[Stillinger-Weber (force field)] orthorhombic ordered Cd0.5Zn0.5Se0.5S0.5 (space group I212121): conventional cell volume (16 atoms) = 379.1 Å³
[PET-MAD-S 1.6 (machine-learned potential)] trigonal zirconium titanium nitride Zr2TiN3 (space group P-3m1): unit cell volume (6 atoms) = 67.76 Å³, volume per atom = 11.29 Å³
[DFT-PBE] ScAg2Mg (space group Fm-3m): volume of the conventional unit cell = 309.4 Å³, number of atoms in the cell = 16
[PET-MAD-S 1.6 (machine-learned potential)] trigonal ordered Mg0.5Zn0.5S0.5Se0.5 (space group P3m1): unit cell volume = 91.14 Å³, number of atoms in the cell = 4
[rev-vdW-DF2] monoclinic MnSb2S4: unit-cell volume (28 atoms) = 635.0 Å³
[DFT-PBEsol] tetragonal Zn3SeTe2 (space group I-4m2): cell volume = 312.6 Å³, number of formula units Z = 2
[DFT-PBEsol] monoclinic hafnium niobium titanium oxide HfNbTi2O8 (space group Cm): cell volume = 309.2 Å³, number of atoms in the cell = 24, volume per atom = 12.89 Å³
[DFT-PBEsol] trigonal cesium lithium palladium fluoride CsLiPdF6 (space group P312): volume of the unit cell = 157.2 Å³, number of atoms in the cell = 9
[PET-MAD-S 1.6 (machine-learned potential)] NaAlSe2 (space group I-42d): unit cell volume (Z = 4) = 418.6 Å³, volume per atom = 26.17 Å³
[DFT-r2SCAN] tetragonal zirconium nickel germanide ZrNi2Ge3 (space group I4/mmm): conventional cell volume = 366.7 Å³, number of atoms in the cell = 24
[DFT (LDA)] W3MoSe8 (space group P-6m2): unit cell volume (12 atoms) = 234.7 Å³, volume per atom = 19.56 Å³
[DFT-PBEsol] TiPt7 (space group I4/mmm): volume of the conventional unit cell = 237.8 Å³, number of atoms in the cell = 16, volume per atom = 14.86 Å³